With DFT (r2SCAN), we obtain for EuPt$_{4}$B (P6/mmm) a sizes of spin moments (with spin-orbit coupling, Eu) of 6.63 μB and a net spin moment (with spin-orbit coupling) of 6.69 μB per formula unit.
Calculations on MnCuAu$_{6}$ (C2/m) with DFT (r2SCAN) yield a sizes of spin moments (with spin-orbit coupling, Mn) of 4.31 μB.
Calculations on TlCr(SO4)2 (C2/m) with r2SCAN+U yield a sizes of spin moments (with spin-orbit coupling, Cr) of 2.42 μB.
With DFT (r2SCAN), we obtain for Cs$_{2}$K$_{2}$IrO$_{4}$ (C2/m) a sizes of spin moments (with spin-orbit coupling, Ir) of 1.11 μB and a sizes of spin moments (with spin-orbit coupling, O) of 0.27 μB.
Calculations on TaCo$_{2}$Ni (I$\bar{4}$m2) with DFT (r2SCAN) yield a sizes of spin moments (with spin-orbit coupling, Ta) of 0.24 μB and a net spin moment (with spin-orbit coupling) of 2.07 μB per formula unit.
With DFT (r2SCAN), we obtain for VPt (Pmma) a sizes of spin moments (with spin-orbit coupling, V) of 1.33 μB.
With DFT (r2SCAN), we obtain for Mg$_{2}$FeIrAs$_{2}$ (P$\bar{1}$) a sizes of spin moments (with spin-orbit coupling, Fe) of 2.77 μB.
With DFT (r2SCAN), we obtain for NaNpO$_{2}$(OH)$_{2}$ (P2$_{1}$2$_{1}$2$_{1}$) a sizes of spin moments (with spin-orbit coupling, Np) of 1.50 μB and a net spin moment (with spin-orbit coupling) of 1.87 μB per formula unit.
Calculations on Gd$_{2}$UO$_{6}$ (Immm) with DFT (r2SCAN) yield a sizes of spin moments (with spin-orbit coupling, Gd) of 6.84 μB.